DFT results

Calculations on Fe6La6P17 (I-43m) with DFT (PBE) (remark: another spin order may be lower) yield a magnetic moment of 4.96 μB/formula unit. With HSEsol, we obtain for Mg3Cd8ZnTe12 (P1) a magnetic moment of 0.00 μB/formula unit. With PBE+U, we obtain for V3CsO8 (P21/m) a magnetic moment of 0.00 μB/formula unit. With PBEsol+SOC, we obtain for PtNiF6 (R-3) a magnetic moment of 1.99 μB/formula unit. With HSEsol, we obtain for CoNi3Pd2 (P3m1) (remark: another spin order may be lower) a magnetic moment of 4.90 μB/formula unit. With optB86b-vdW, we obtain for PtNi2 (P-3m1) (remark: another spin order may be lower) a magnetic moment of 1.61 μB/formula unit. With HSE06 hybrid DFT, we obtain for CuHoBaS3 (Cmcm) (remark: 4f moments left out) a magnetic moment of 0.00 μB/formula unit. With r2SCAN+U, we obtain for Mn4O7F (P21) a magnetic moment of 13.00 μB/formula unit.